{"compound": "NbSiSb", "space_group": "P4/nmm, no. 129", "system": "neutral Si vacancy defect (Vac(Si)), Si-rich", "method": "r²SCAN", "unrelaxed formation energy [eV]": 2.71, "change of net moment [μB]": 0.0}
{"compound": "Sr2Pd4ZnIn3 intermetallic", "space_group": "P-4m2, no. 115", "method": "r²SCAN", "plasma frequency [eV]": 4.66, "rms Fermi velocity [×10⁵ m/s]": 6.37, "resistivity times mean free path [×10⁻¹⁶ Ω m²]": 15.2, "lowest plasma frequency [eV]": 3.27, "highest plasma frequency [eV]": 5.21, "resistivity times mean free path along best axis [×10⁻¹⁶ Ω m²]": 12.2}